DFT results

r²SCAN gives Nb3Sc2Si4 in P21/c a minimum Si–Si interatomic distance of 2.42 angstrom, a nearest-neighbour bond length d(Nb–Si) of 2.56 angstrom and a nearest-neighbour bond length d(Sc–Si) of 2.73 angstrom.

r²SCAN+rVV10 gives BrCl3F4 in P-1 a nearest-neighbour bond length d(Br–F) of 1.73 angstrom and a minimum Cl–Cl interatomic distance of 2.00 angstrom.

HSE gives substitutional C on the P site in GeP2 in Pbam (4h position, fractional coordinates 0.05, 0.9, 0.5) a (-1/0) thermodynamic transition level above the valence band edge of 0.74 eV and a (-1/0) thermodynamic transition level below the conduction band edge of 0.90 eV.

r²SCAN predicts that PrSn3 in Pm-3m has a nearest-neighbour bond length d(Pr–Sn) of 3.38 angstrom.

r²SCAN predicts that F4OW in I4 has an E_form of -2.80 eV/atom. As measured, F4OW (C2/m) has a formation enthalpy of -1394.4 kJ/mol (298.15 K).

the Bethe-Salpeter equation (on r²SCAN's bands) predicts that ordered In0.5Ga0.5F3 in R-3 (gap: HSE06) has a BSE-calculated electron–hole binding energy of the lowest-lying spin-singlet exciton of 1.295 eV, a first bright exciton energy above S1 of 155 meV, an E(first non-dark singlet) − E(S1) of 155 meV, a total oscillator strength of the lowest bright exciton of 1.41 per nm³, a f_osc (first bright exciton, optimal polarization) of 2.1 per nm³ and an exciton singlet–triplet splitting of 270.3 meV.

r²SCAN predicts that Ni3Pt4Ta in I4/mmm has an electronic density of states at the Fermi level N(EF) of 0.67 per eV per atom.

r²SCAN+rVV10 gives GeK2MgSe4 in I-42m an energy above hull (E_hull) of 0.0 meV/atom, a cohesive energy per atom of 3.46 eV/atom and a density of 3.86 g/cc.